We ran RPBE on the (111) surface of YNiRh2B (yttrium nickel rhodium boride) [P4/mmm] (remark: on (111), next to Ni, Rh and Y) and found that its DFT-RPBE N2 dissociation barrier relative to the adsorbed molecule is 1.78 eV, its Ea(N2(g) dissociative adsorption, RPBE) is 1.18 eV, its final-state energy EFS for N2 dissociation (adjacent fragments, RPBE) is 0.44 eV and its N2 dissociation TS energy (RPBE) is 1.18 eV.